Calculated properties

We ran r2SCAN with HSE06 band edges on the V_Si defect in InSiO3 (space group P-31m, No. 162) (remark: further charges may be stable) and found that its E_ZPL (hole capture, initial charge -3) is 2.25 eV, its reorganisation energy λ for hole capture by a centre of charge -3 is 0.48 eV, its average phonon energy for hole capture in charge state -3 is 54 meV, its Huang–Rhys factor (lower bound) for hole capture in the -3 charge state is 8.8, its classical hole capture barrier (q = -3) is 1.64 eV and its PL peak position for radiative hole capture by the -3 charge state is 1.77 eV. When interstitial O in La2WO6 (space group Pmn21) is calculated with r2SCAN with HSE06 band edges (remark: further charges may be stable), the zero-phonon line for electron capture in charge state -1 is 2.40 eV, the reorganization energy for electron capture by the q = -1 defect is 1.39 eV, the average phonon energy ⟨ħω⟩ for electron trapping at a defect of charge -1 is 67 meV, the Huang–Rhys factor (lower bound) for electron capture in the -1 charge state is 20.7, the classical NMP barrier (e⁻ capture, initial charge state -1) is 0.18 eV and the luminescence band maximum for radiative capture of an electron by the defect with charge -1 is 1.01 eV. We ran r2SCAN with HSE06 band edges on the C_O defect in Ba2Nb2O7 (space group Cmc21, No. 36) (site 4a at 0 0.4 0.28) (remark: further charges may be stable) and found that its zero-phonon line for electron capture in charge state +4 is 2.30 eV, its reorganization energy for electron capture by the q = +4 defect is 1.18 eV, its average phonon energy ⟨ħω⟩ for electron trapping at a defect of charge +4 is 108 meV, its classical NMP barrier (e⁻ capture, initial charge state +4) is 0.26 eV, its luminescence band maximum for radiative capture of an electron by the defect with charge +4 is 1.11 eV and its spectral width of the emission at T = 300 K (e⁻ capture, initial q = +4) is 0.85 eV. When the S_Sn defect in 2H-SnS2 is calculated with DD-RSH-CAM (remark: further charges may be stable), the zero-phonon line for electron capture in charge state +1 is 2.26 eV, the reorganization energy for electron capture by the q = +1 defect is 0.38 eV, the average phonon energy ⟨ħω⟩ for electron trapping at a defect of charge +1 is 36 meV, the Huang–Rhys factor (lower bound) for electron capture in the +1 charge state is 10.7, the classical NMP barrier (e⁻ capture, initial charge state +1) is 2.31 eV and the luminescence band maximum for radiative capture of an electron by the defect with charge +1 is 1.88 eV.